DFT results

Sr6Al4AsP7 [P1] | DFT (r2SCAN) | cell volume 453.3 Å³ | number of formula units Z 1
Mg₃CoO₄ (magnesium cobalt oxide) [Cmmm, #65] | DFT (r2SCAN) | unit cell volume 149.7 Å³ | number of atoms in the cell 16
natrotantite (Na₂Ta₄O₁₁) | DFT (PBE) | unit-cell volume (hexagonal axes) 1258 Å³ | number of atoms in the cell 102 | volume per atom 12.33 Å³
Ba₂NbO₄ (barium niobium oxide) [I4/mmm, #139] | SevenNet-0 (machine-learned potential) | cell volume V (Z = 2) 234.8 Å³ | volume per atom 16.77 Å³
AuGa2 [P-3m1] | DFT (PBE) | unit cell volume (Z = 1) 56.28 Å³
Ga₃AsSb₂ [Imm2, #44] | DFT (LDA) | cell volume V (Z = 2) 310.2 Å³
TaCu2 [I4/mmm] | DFT (PBEsol) | volume of the unit cell 80.91 Å³ | number of atoms in the cell 6
Sr₂ScBiO₆ (strontium scandium bismuth oxide) [R-3, #148] | r²SCAN+D3(BJ)-ATM | conventional cell volume (hexagonal axes, Z = 3) 412.1 Å³